{"formula": "NaCl-type hafnium carbide", "xc": "DFT (PBEsol)", "unit cell volume [Å³]": 97.93, "number of atoms in the cell": 8}